First-principles data

zircon-type ScPO4 (No. 141); PET-OMAD-S (machine-learned potential); shear modulus (VRH average): 83.70 GPa; polycrystalline Young's modulus (Hill): 213.4 GPa; C11: 274.4 GPa; C12: 39.86 GPa; C13: 114.0 GPa; C33: 392.1 GPa